Simulation summary

crystal	space group	case	method	remark	surface formation energy [J m⁻²]
(110)-oriented NaLaC2O6 surface	Pmc2_1, #26	-	r2SCAN+rVV10	-	0.72
(100)-oriented In3PtBa surface	I4mm, #107	9.5 Å film	PET-OMat-S (machine-learned potential)	-	0.58
(110)-oriented nickel molybdate surface	Cmcm, #63	14.1 Å film	r²SCAN	-	2.27
Ge2TeSe	Pm	(010) surface, ending in half a plane of GeTe over GeSe	r2SCAN+rVV10	-	0.40
(310)-oriented tristrontium magnesium disilicate surface	C2/c, #15	-	r²SCAN	-	1.05
AgHg2AlSe4	I-42m	(100) surface, 9.0 Å film	rMS-RPBEl	doubtful: it includes the strain energy of another functional's geometry	0.10
(001)-oriented hafnium carbodiimide surface	Pbcn, #60	-	r²SCAN	-	0.53
(01-13)-oriented Sc3La3Sr3Ge2SiO18 surface	P3, #143	-	r²SCAN	-	1.25
(0001)-oriented magnesium nitride surface	P6_3/mmc, #194	-	r²SCAN	may be polar	1.68
(10-10)-oriented CuHf6As2 surface	P-62m, #189	12.7 Å film	r²SCAN	-	1.82
(11-20)-oriented Bi2SbTe surface	R-3m, #166	11.5 Å film	r²SCAN	doubtful: it includes the strain energy of another functional's geometry	0.23
(010)-oriented GaTi3Ge3TaO16 surface	Cmmm, #65	-	r²SCAN	-	1.15
(10-11)-oriented CoRh4 surface	R-3m, #166	9.2 Å film	PBEsol	-	2.77
(111)-oriented BeSrSi5 surface	Cmc2_1, #36	-	r²SCAN	-	1.02
Ti2WO6	P-31m	(0001) surface, ending in half a plane of W over 3 O	r²SCAN	-	1.54
NaBaNb2O6	Fm-3m	(211) surface	r²SCAN	-	1.32